{"formula": "TaNi₃/4H-SiC (0001) interface", "xc": "r2SCAN", "interface energy [J/m²]": 1.55}
{"formula": "Cr3Ga on Si(110)", "xc": "r2SCAN", "interface energy [J/m²]": 1.05}